First-principles data

Within r²SCAN, SrHOBr in P63mc is found to have a unit cell volume of 161.4 Å³ and a number of formula units Z of 2.
Within GGA-PBEsol, Nb6WPt in #139 is found to have a unit cell volume of 271.1 Å³ and a number of atoms in the cell of 16.
Sr2Y2O5 in #63 was studied in r²SCAN, where its volume of the unit cell equals 557.3 Å³ and its number of formula units Z equals 4.
Within GGA-PBEsol, LaPdIn in #189 is found to have a cell volume of 209.7 Å³ and a number of atoms in the cell of 9.
Sc2SeP in #166 was studied in MACE-MPA-0 (machine-learned potential), where its conventional cell volume (hexagonal axes) equals 235.6 Å³ and its number of atoms in the cell equals 12.
lithium gallium sulfide (LiGaS2) in #122 was studied in PET-MAD-S 1.6 (machine-learned potential), where its unit cell volume equals 320.0 Å³ and its number of formula units Z equals 4.
magnesium metastannate (MgSnO3) in #11 was studied in HSE06+D3, where its unit-cell volume (10 atoms) equals 136.2 Å³.
Within GGA-PBEsol, Ta2NbW6Al3 in Immm is found to have a cell volume V (Z = 2) of 379.6 Å³.
WNiAl10 in #149 was studied in PET-OMat-S (machine-learned potential), where its unit cell volume (12 atoms) equals 183.6 Å³.
Within SevenNet-0 (machine-learned potential), HfTa5C6 in C2/m is found to have a unit cell volume (24 atoms) of 274.6 Å³ and a volume per atom of 11.44 Å³.
Within vdW-DF3-opt2, tephroite (manganese(II) orthosilicate) is found to have a cell volume V (Z = 4) of 320.9 Å³.
Co2PtCu in #166 was studied in r²SCAN, where its volume of the unit cell (hexagonal axes, Z = 45) equals 2192 Å³.
CaCoAuGe2 in #22 was studied in PET-OMat-S (machine-learned potential), where its cell volume equals 376.8 Å³ and its number of formula units Z equals 4.
Within r²SCAN, TiNi7 in P-6m2 is found to have a cell volume (8 atoms) of 87.68 Å³.
Within r²SCAN, La2NiAu in #38 is found to have a conventional cell volume (8 atoms) of 204.4 Å³.
Mg3BiPAs2 in #187 was studied in PET-OMAD-S+D3(BJ) (machine-learned potential), where its volume of the unit cell (Z = 1) equals 197.2 Å³ and its volume per atom equals 28.17 Å³.
Within r²SCAN, wurtzite-stannite Cu2CdGeS4 in Pmn21 is found to have a unit cell volume (Z = 2) of 316.3 Å³.
Within r²SCAN, TiAuAl in #63 is found to have a volume of the conventional unit cell of 194.6 Å³ and a number of atoms in the cell of 12.
In2ZrI6 in #14 was studied in r²SCAN+rVV10, where its unit cell volume (Z = 2) equals 701.5 Å³.
YNiGa2 in #63 was studied in HSE, where its volume of the conventional unit cell (16 atoms) equals 274.9 Å³.
BaSrRu2O6 in Imm2 was studied in GGA-PBE, where its volume of the unit cell equals 258.3 Å³ and its number of formula units Z equals 2.
Ru2GeSi in #4 was studied in MACE-MPA-0 (machine-learned potential), where its volume of the unit cell equals 111.6 Å³ and its number of formula units Z equals 2.
Within OFR2, Cs3HSe2O8 phase III is found to have a volume of the conventional unit cell (28 atoms) of 529.0 Å³.
Within r²SCAN, Th2Sb3Se in #99 is found to have a volume of the unit cell (Z = 1) of 171.2 Å³.
Al2VO4(PO4) in #5 was studied in PBE0, where its volume of the conventional unit cell equals 424.8 Å³, its number of atoms in the cell equals 24 and its volume per atom equals 17.70 Å³.
stibnite Sb2S3 in Pnma was studied in PET-OMAD-S+D3(BJ) (machine-learned potential), where its unit-cell volume equals 435.3 Å³ and its number of formula units Z equals 4.
Within GGA-PBE, NaClO2 in #15 is found to have a volume of the conventional unit cell of 261.0 Å³ and a number of formula units Z of 4.
Within MACE-MPA-0 (machine-learned potential), BaSrCl4 in #166 is found to have a conventional cell volume (hexagonal axes) of 566.3 Å³ and a number of atoms in the cell of 18.
Within MACE-MPA-0 (machine-learned potential), BaSi2 in P4332 is found to have a unit cell volume of 304.1 Å³ and a number of atoms in the cell of 12.
FeAu7 in #225 was studied in GGA-PBEsol (remark: not the ground state), where its unit-cell volume equals 530.2 Å³ and its number of atoms in the cell equals 32.
Within LDA, NaCl-type scandium monoselenide is found to have a cell volume V of 152.5 Å³ and a number of atoms in the cell of 8.
Within r²SCAN, Sr7Os4O19 in #12 is found to have a unit cell volume of 780.0 Å³ and a number of formula units Z of 2.